Simulation summary

At the HSE06 hybrid DFT level, K₄H₂ClBr (P2/m) (+3% biaxial strain in the (001) plane) shows a calculated minimum vertical band gap of 4.639 eV, a strain-induced change in total energy of 4.032 meV/atom and a mean biaxial stress (tension positive) of 0.715 GPa.